DFT results

wurtzite magnesium telluride in P6₃mc, #186 by AMSET without the carriers' screening of phonons (r2SCAN's bands fitted to HSE06's, with spin-orbit coupling) => mobility of holes at 900 K by AMSET 5 cm²/(V s), peak power factor with holes at 900 K by AMSET 9.2 μW/(cm K²), Seebeck coefficient with 10¹⁹ holes per cm³ at 900 K by AMSET 496 μV/K, peak figure of merit with holes at 900 K for an assumed lattice 0.59, mobility of holes at 900 K by AMSET along the second-best axis 4 cm²/(V s), rate at which polar phonons scatter holes in the pure crystal at 900 K 293.8 per ps